Computed values

* In2SeS2 (space group I41md): r2SCAN and r2SCAN+rVV10 ε(0) 7.7
* orthorhombic La2Se5Sn (space group Pbam): r2SCAN+rVV10 real part of the dielectric function at 633 nm 11, ε2 at 633 nm 5.7
* orthorhombic BaF22Sb2Xe5 (space group Fmmm), electrons: HSE06 with spin–orbit coupling peak relaxation-time-normalized power factor at 300 K 3.9 ×10¹⁰ W/(m K² s), peak relaxation-time-normalized power factor at 600 K 6.6 ×10¹⁰ W/(m K² s), peak relaxation-time-normalized power factor at 900 K 6.8 ×10¹⁰ W/(m K² s)
* tetragonal AlInTe4Zn (space group I-4), Zr dopant on an In site (Zr(In)), 1 in 5: GGA-PBEsol net spin magnetisation per cell 0.989 μB, largest atomic spin magnetic moment 0.501 μB
* triclinic C30H40Br2O2S2 (space group P-1): r2SCAN+rVV10 effective mass of holes at 8° to the a-axis 10 m0, hole effective mass at 10° from the b axis 14 m0
* tetragonal B2Mg2Rh5Ti(110) surface (space group P4/mbm), a half-occupied layer of Rh termination above B and, on the other side, a half-occupied layer of Rh termination above Mg2Rh2B2: r²SCAN mean surface excess energy per unit area 2.17 J m⁻², average of the principal surface stresses (mean of both faces, tension positive) 0.7 N/m
* tetragonal AgCo3Ti8 (space group P4/mmm): EAM (force field) modulus of rigidity (Hill average) 35.82 GPa, VRH-averaged elastic modulus E 97.36 GPa, c11 147.2 GPa, c12 80.00 GPa, c13 113.6 GPa, c33 138.1 GPa
* tetragonal HfNi4P2(110) surface (space group P42/mnm), Hf2P2 termination above 2 Ni and, on the other side, 2 Ni termination above 2 Ni and P: r²SCAN mean surface excess energy per unit area 2.13 J m⁻², average of the principal surface stresses (mean of both faces, tension positive) 2.5 N/m
* Na2Cu2TeO6 (space group C2/m), at 600 K: r²SCAN ω at 50% κph accumulation (100 nm grains) 84 1/cm, ω at 90% κph accumulation (100 nm grains) 253 1/cm
* monoclinic Cd2P3SbSi2(001) surface (space group C2): r²SCAN (remark: may be polar) specific surface energy 0.81 J m⁻²
* LiCuF5 (space group C2/c): r²SCAN [101]-direction electron mass 0.67 m0, [10−1]-direction electron mass 2.7 m0, me*[010] 19 m0
* orthorhombic Al2Ge2Sr3 (space group Immm): r²SCAN ħω_max 48 meV
* TaS2 (space group R-3m), (0001) surface, ending in S over Ta, S and S: r2SCAN+rVV10 work of cleavage 24.3 meV Å⁻², directionally averaged tensile surface stress -0.1 N/m
* trigonal C8CrHf2Sc6 (space group P-31m): r²SCAN formation enthalpy -0.52 eV per atom
* α-Zr2O(PO4)2 (space group C2/m), (20-1) surface, ending in O over O and P, from the bulk band edges: HSE surface ionization energy 9.03 eV
* ErPtSn (space group P-62m): r²SCAN principal component of the electric field gradient at the tin site 7.82 ×10²¹ V/m², tin electric field gradient (EFG) asymmetry parameter 0.63
* monoclinic La4SSe2Zn (space group P2/m): r2SCAN+rVV10 absorptive part of the interband relative permittivity at 0.5 eV 41, absorptive part of the interband relative permittivity at 0.75 eV 29, absorptive part of the interband relative permittivity at 1 eV 29, absorptive part of the interband relative permittivity at 1.25 eV 23, absorptive part of the interband relative permittivity at 1.5 eV 14, absorptive part of the interband relative permittivity at 2 eV 5.4
* Rb2SnTe2Se (space group P-1): r2SCAN+rVV10 4p-projected electron count per Rb site in the occupied bands 6.0, DOS-weighted average of E − E_VBM over occupied Rb 4p states -10.61 eV, 5s-projected electron count per Sn site in the occupied bands 1.3, DOS-weighted average of E − E_VBM over occupied Sn 5s states -7.50 eV, 5p-projected electron count per Sn site in the occupied bands 2.2, 5s-projected electron count per Te site in the occupied bands 1.8
* tetragonal NdRuSi (space group P4/nmm): r²SCAN C11 205 GPa, C12 70.9 GPa, C13 49.5 GPa, C33 90.4 GPa, C44 32.6 GPa, C66 105 GPa
* hexagonal Co3GeNb2 (space group P63/mmc): r²SCAN optical absorption per unit volume of a small spherical particle in water between 400 and 700 nm 12 μm²/μm³, optical absorption per unit volume of a small spherical particle in water between 700 and 1350 nm 3.8 μm²/μm³
* tetragonal GaIr4Sc2Si3 (space group P-4m2): r²SCAN principal component of the electric field gradient at the scandium site 2.04 ×10²¹ V/m², scandium electric field gradient (EFG) asymmetry parameter 0.01, modulus of the scandium nuclear quadrupole coupling e²Qq/h 10.8 MHz, highest Sc NQR frequency 2.32 MHz, principal component of the electric field gradient at the gallium site -1.74 ×10²¹ V/m², gallium electric field gradient (EFG) asymmetry parameter 0.00
* triclinic C16H12O5S (space group P-1): r2SCAN+rVV10 mean Bader charge on carbon atoms 0.15 e, mean Bader charge on hydrogen atoms 0.09 e, mean Bader charge on oxygen atoms -1.23 e, mean Bader charge on sulfur atoms 2.70 e
* orthorhombic AuCa2 (space group Pnma): r²SCAN Ca 3d PDOS at EF (states/eV/Ca atom) 0.60, Au 5d PDOS at EF (states/eV/Au atom) 0.038
* monoclinic Ag2Al2SSe3(001) surface (space group C2), Ag termination above Se, from the bulk band edges: r²SCAN surface ionization energy 5.87 eV